[r²SCAN] rhombohedral AuSn2Sb [R-3m, #166], +1% biaxial strain in the (0001) plane: lowest zone-center optical phonon frequency (negative if imaginary) = 69.55 cm-1
[SevenNet-l3i5 (machine-learned potential)] orthorhombic TaW5 [Cmmm, #65]: lowest zone-center optical phonon frequency (negative if imaginary) = 108.6 cm-1